Computed values

Formula	Space group	System	Theory	Remark	Result
Ag<sub>2</sub>Cl<sub>5</sub>Cu<sub>2</sub>	P2<sub>1</sub>/m	-	r2SCAN+rVV10	-	energy above hull 40 meV/atom; cohesive energy 3.03 eV/atom; density 4.61 g/cm³
CaO<sub>3</sub>Si-walstromite	-	-	r2SCAN+rVV10	-	net magnetic moment 0.00 μB per atom
Cl<sub>2</sub>Pb	-	thin (001)-oriented layer, ≈9 Å thick, Cl → Br substitution at the outermost Cl sites	rev-vdW-DF2	-	electron affinity 3.67 eV
Ca2LaFe3O8	Pmc21	-	r2SCAN+U	-	largest spin moment within a sphere 3.87 μB; best other order less best altermagnet -23 meV per magnetic atom
CuZnCl4	P-1	-	r2SCAN+rVV10	-	energy above hull 22 meV/atom; cohesive energy 2.94 eV/atom; density 3.57 g/cm³
thortveitite-type Ge<sub>2</sub>In<sub>2</sub>O<sub>7</sub>	-	conduction-band electrons	r2SCAN with spin–orbit coupling	-	highest power factor over relaxation time (300 K) 2.1 ×10¹⁰ W/(m K² s); highest power factor over relaxation time (600 K) 5.9 ×10¹⁰ W/(m K² s); highest power factor over relaxation time (900 K) 11 ×10¹⁰ W/(m K² s)
ClN<sub>12</sub>Rb<sub>7</sub>	R-3	-	r2SCAN	-	nearest neighbours (N–N) 1.17 Å; nearest neighbours (Rb–N) 2.95 Å; nearest neighbours (Rb–Cl) 3.34 Å
TiPdNiAl	P-6m2	-1% biaxial strain in the (10-10) plane	PBEsol	doubtful: the differences between the cells may be largely numerical noise or rounding	density of states within about 0.2 eV of the Fermi level 0.721 states/eV per atom
P<sub>2</sub>Sc<sub>3</sub>	Pnma	-	HSE06	-	density of states within about 0.4 eV of the Fermi level 0.469 states/eV per atom
CrMn<sub>2</sub>O<sub>4</sub>	C2/c	-	r2SCAN+U	-	elastic constant (C46) -0.1 GPa
H<sub>6</sub>K<sub>2</sub>LiY	Fm-3m	-	r2SCAN+U, at the ground state's structure	-	estimated depth of Ce³⁺'s 5d level below the conduction band 0.69 eV
AsBiC<sub>2</sub>Hf<sub>4</sub>	P-6m2	-	r2SCAN	-	formation energy -0.89 eV per atom
CoCuO<sub>2</sub> delafossite	-	at T = 300 K	r2SCAN+U	-	median free path (heat carriers) 150 nm; median speed (heat carriers) 4.2 km/s; median lifetime (heat carriers) 31 ps
Ag2In2TeSe3	C2	In on Ag's site, in the growth that favours it most	r2SCAN+rVV10 with HSE06 band edges	further charges may be stable	formation energy with Fermi level at valence band top (charge +2) -0.53 eV; formation energy with Fermi level at valence band top (charge +1) 0.35 eV; formation energy with Fermi level at valence band top (charge 0) 1.24 eV
AlAu<sub>3</sub>Cu<sub>4</sub>	P4/mmm	-	r2SCAN	-	density 12.79 g/cm³; energy above competing phases 26 meV/atom; cohesive energy 3.81 eV/atom; states at Fermi level 0.29 per eV per atom
CuH<sub>10</sub>C<sub>10</sub>P<sub>2</sub>O<sub>2</sub>I	C2	-	r2SCAN+rVV10	-	bulk modulus 12 GPa
Al<sub>7</sub>Hf<sub>6</sub>	R-3m	-	r2SCAN	-	interband ε2 (3 eV) 17; interband ε2 (5 eV) 9.5
PdN2O2	R-3m	-	r2SCAN+rVV10	-	mean Bader charge (Pd) 1.49 e; mean Bader charge (N) 0.00 e; mean Bader charge (O) -0.74 e
Sb<sub>2</sub>Sr<sub>9</sub>Te<sub>6</sub>	P-4m2	neutral Te vacancy, tellurium chemical potential at its upper limit	r2SCAN+rVV10	-	formation energy 4.52 eV
AsCdInS	R3m	hole transport	r2SCAN with spin–orbit coupling	The undoped crystal's own electrons and holes change the coefficient by 10 μV/K or more up to 10¹⁸ per cm³ at 600 K and up to 10¹⁹ at 900 K, and the second set's often at heavier doping and lower temperature too. Those values, of which some even have their sign reversed, hang on the gap, and on giving electrons and holes the same relaxation time. r2SCAN usually makes a gap too narrow. HSE06 gives these bands a gap of 0.80 eV	highest power factor over relaxation time (with a coefficient of at least 100 microvolt per K, 300 K) 3.9 ×10¹⁰ W/(m K² s); highest power factor over relaxation time (with a coefficient of at least 100 microvolt per K, 600 K) 17 ×10¹⁰ W/(m K² s)
AuGaTe	P2<sub>1</sub>/c	-	r2SCAN+rVV10	without LO-TO splitting	highest zone-center phonon frequency 247 cm⁻¹
film of Mo<sub>3</sub>Ge (100) on K (100)	-	-	r2SCAN+rVV10	-	work of separation 1.15 J/m²; shortest distance across 3.35 Å; contact potential 2.58 eV
ZnCl<sub>2</sub> (100)/Zr<sub>3</sub>GeO<sub>8</sub> (101) stack	-	-	r2SCAN+rVV10 with HSE06 band edges	-	valence offset (film less substrate) 0.768 eV; conduction offset (film less substrate) 0.619 eV
NiO<sub>4</sub>P	I4<sub>1</sub>/a	pressure: 6 GPa	r2SCAN	-	net magnetic moment 0.50 μB per atom
Mn3Ge5	P-4n2	(103) surface, ending in Ge over Ge and Ge	r2SCAN	-	mean surface energy 0.88 J/m²; mean tensile surface stress averaged over directions 0.4 N/m
As<sub>3</sub>CuHfLa	P2<sub>1</sub>/m	-	r2SCAN	-	colour CIELAB (L*) 69; colour CIELAB (a*) 4; colour CIELAB (b*) 0.00; colour CIELAB (C*) 4
Cr<sub>5</sub>MnRh<sub>6</sub>	Cmmm	-	r2SCAN	-	calculated band gap 0.00 eV
film of Zr<sub>5</sub>Si<sub>3</sub> (10-10) on zinc-blende BN (110)	-	-	r2SCAN+rVV10	this method failed a lab check: work of separation	work of separation 2.63 J/m²
SScTe	Cmcm	Cl-on-Te substitution, on 1 of 12 sublattice sites	TM	-	density of states within about 0.4 eV of the Fermi level 0.303 states/eV per atom
BiI<sub>3</sub>MgSe	P3m1	-	r2SCAN with spin-orbit coupling	-	spin splitting at the valence edge in r2SCAN 82 meV; spin splitting at the conduction edge in r2SCAN 275 meV; linear coefficient of the conduction edge's spin splitting in r2SCAN 2.09 eV Å; share of Rashba's pattern in the conduction edge's spins in r2SCAN 100 %; share of the conduction edge's spins on one axis in r2SCAN 50 %
B<sub>2</sub>Cr	P6<sub>3</sub>/mmc	-	r2SCAN	-	mean on site force constant (Cr) 326 N/m; mean on site force constant (B) 309 N/m
Hf<sub>3</sub>Te<sub>2</sub>	I4/mmm	Gd-on-Hf substitution (10-fold site), on 1 of 15 sublattice sites	r2SCAN+D3(BJ)	-	substitution energy 0.82 eV